Simulation summary

r2SCAN gives Mg2CuAuBi2 (space group Pm) a nearest neighbours (Cu–Bi) of 2.72 Å, a nearest neighbours (Mg–Au) of 2.77 Å, a nearest neighbours (Mg–Cu) of 2.78 Å and a nearest neighbours (Au–Bi) of 2.84 Å.
r2SCAN predicts that Sc2MgAl9 (space group P4/mmm) has a plasma frequency of 5.48 eV, a rms Fermi velocity of 7.39 ×10⁵ m/s, a resistivity times mean free path of 13.3 ×10⁻¹⁶ Ω m², a lowest plasma frequency of 5.11 eV, a highest plasma frequency of 5.65 eV and a resistivity times mean free path along best axis of 12.7 ×10⁻¹⁶ Ω m².
r²SCAN+rVV10 gives K2H4TeO6 (space group C2/c) (remark: has imaginary modes) a most imaginary phonon frequency of -37 cm-1, a highest phonon frequency of 3274 cm-1 and a highest longitudinal phonon frequency at gamma of 3274 cm-1.
r2SCAN gives Mn (space group P4132) a net moment of 0.00 μB per atom.